Mg2AlVO6 (magnesium aluminum vanadium oxide) (space group R3)
functional: r²SCAN
unit cell volume (hexagonal axes, Z = 3): 287.4 Å³

NiAu2Zn intermetallic (space group I-4m2)
functional: HSE06
unit cell volume (Z = 2): 119.1 Å³
volume per atom: 14.88 Å³

Hf4Ta2O13 (space group P-1)
functional: HSE06
unit cell volume (38 atoms): 397.9 Å³
volume per atom: 10.47 Å³

ZrVSb (zirconium vanadium antimonide) (space group I4/mmm)
functional: HSE06
unit cell volume (12 atoms): 229.8 Å³
volume per atom: 19.15 Å³